Calculated properties

Q: What does r²SCAN give for CrFeRh (#187)?
A: The energy above the hull (EAH) is 139 meV per atom, the E_coh is 4.55 eV atom⁻¹, the electronic density of states at the Fermi level N(EF) is 0.43 per eV per atom, the bare electronic specific heat coefficient γ is 3.06 mJ/(mol K²) and the crystal density is 8.95 g/cm³.

Task: estimate the r²SCAN result for WIr2Pt (Ama2).
Answer: energy above the hull (EAH) 80 meV per atom, E_coh 7.24 eV atom⁻¹, electronic density of states at the Fermi level N(EF) 0.62 per eV per atom, bare electronic specific heat coefficient γ 5.84 mJ/(mol K²), crystal density 21.54 g/cm³ and E_form (SOC) -0.256 eV atom⁻¹

Task: estimate the r²SCAN result for SrCaAu₄ (#71).
Answer: energy above the hull (EAH) 15 meV per atom, E_coh 3.69 eV atom⁻¹, electronic density of states at the Fermi level N(EF) 0.29 per eV per atom, bare electronic specific heat coefficient γ 4.14 mJ/(mol K²), crystal density 10.55 g/cm³ and E_form (SOC) -0.755 eV atom⁻¹

Q: What does r²SCAN give for BaPdAuGa₂ (#129)?
A: The energy above the hull (EAH) is 23 meV per atom, the E_coh is 3.73 eV atom⁻¹, the electronic density of states at the Fermi level N(EF) is 0.42 per eV per atom, the bare electronic specific heat coefficient γ is 4.95 mJ/(mol K²), the crystal density is 8.74 g/cm³ and the E_form (SOC) is -0.691 eV atom⁻¹.